crystal; theory; remark; result
ZnSeTe (25% Te)/SiGe (90.625% Ge) heterojunction, coherently strained to (110)-oriented Ge; HSE06+SOC; -; "E_v(first layer) - E_v(second layer) -1.067 eV; theoretical band gap E_g of the first layer 1.953 eV; theoretical band gap E_g of the second layer 0.749 eV"
AlP0.5625Sb0.4375/MgS on GaAs(110); HSE06+SOC; -; "E_v(first layer) - E_v(second layer) 2.886 eV; theoretical band gap E_g of the first layer 1.162 eV; theoretical band gap E_g of the second layer 4.532 eV"
SrSnO₃/SrTi₀.₂₅Ge₀.₇₅O₃ heterojunction, coherently strained to (001)-oriented AgTaO₃; a dielectric-dependent hybrid+SOC; -; "E_v(first layer) - E_v(second layer) -0.903 eV; theoretical band gap E_g of the first layer 4.67 eV; theoretical band gap E_g of the second layer 4.04 eV"
AlAsP (43.75% P)/Ge heterojunction, coherently strained to (110)-oriented Ge; HSE06+SOC; -; "E_v(first layer) - E_v(second layer) -1.398 eV; theoretical band gap E_g of the first layer 1.990 eV; theoretical band gap E_g of the second layer 0.716 eV"
Al₀.₂₅Ga₀.₇₅As₀.₃₇₅Sb₀.₆₂₅/In₀.₅Al₀.₃₇₅Ga₀.₁₂₅As heterojunction, coherently strained to (001)-oriented InP; HSE06+SOC; -; "E_v(first layer) - E_v(second layer) 0.608 eV; theoretical band gap E_g of the second layer 1.19 eV"
β-Ga₂O₃/β-AlIn₀.₅Ga₀.₅O₃ heterojunction, coherently strained to (001)-oriented β-In₀.₂₅Ga₁.₇₅O₃; a dielectric-dependent hybrid+SOC; this method failed a lab check: barrier for holes; E_v(first layer) - E_v(second layer) 0.0679 eV
β-Al₁.₂₅In₀.₂₅Ga₀.₅O₃/β-(Al₀.₃₇₅Ga₀.₆₂₅)₂O₃ heterojunction, coherently strained to (010)-oriented β-Ga₂O₃; a dielectric-dependent hybrid+SOC; this method failed a lab check: barrier for holes; E_v(first layer) - E_v(second layer) -0.148 eV
β-(Al₀.₂₅Ga₀.₇₅)₂O₃/β-Al₀.₅In₀.₅GaO₃ heterojunction, coherently strained to (010)-oriented β-Ga₂O₃; a dielectric-dependent hybrid+SOC; this method failed a lab check: barrier for holes; E_v(first layer) - E_v(second layer) -0.158 eV
MgSTe (12.5% Te)/Ge heterojunction, coherently strained to (110)-oriented GaAs; HSE06+SOC; -; "E_v(first layer) - E_v(second layer) -2.276 eV; theoretical band gap E_g of the first layer 3.440 eV; theoretical band gap E_g of the second layer 0.711 eV"
LaAl0.25Y0.75O3/BaZrO3 on BaZrO3(001); a dielectric-dependent hybrid+SOC; -; "E_v(first layer) - E_v(second layer) 0.238 eV; theoretical band gap E_g of the first layer 6.436 eV; theoretical band gap E_g of the second layer 5.163 eV"
SrHf₀.₅Ti₀.₅O₃/PbSnO₃ heterojunction, coherently strained to (001)-oriented SrHf₀.₅Ti₀.₅O₃; a dielectric-dependent hybrid+SOC; -; "E_v(first layer) - E_v(second layer) -0.579 eV; theoretical band gap E_g of the first layer 4.728 eV; theoretical band gap E_g of the second layer 3.180 eV"
LaAl₀.₂₅Sc₀.₇₅O₃/K₀.₅Ag₀.₅TaO₃ heterojunction, coherently strained to (001)-oriented LaAl₀.₂₅Sc₀.₇₅O₃; a dielectric-dependent hybrid+SOC; -; "E_v(first layer) - E_v(second layer) -0.255 eV; theoretical band gap E_g of the first layer 6.285 eV; theoretical band gap E_g of the second layer 3.577 eV"
SrTiO₃/Sr₀.₅Pb₀.₅TiO₃ heterojunction, coherently strained to (001)-oriented SrTiO₃; a dielectric-dependent hybrid+SOC; -; "E_v(first layer) - E_v(second layer) -0.843 eV; theoretical band gap E_g of the first layer 3.447 eV; theoretical band gap E_g of the second layer 2.535 eV"
KTa0.25Nb0.75O3/BaTiO3 on KNbO3(001); a dielectric-dependent hybrid+SOC; -; "E_v(first layer) - E_v(second layer) -0.186 eV; theoretical band gap E_g of the first layer 3.02 eV; theoretical band gap E_g of the second layer 3.18 eV"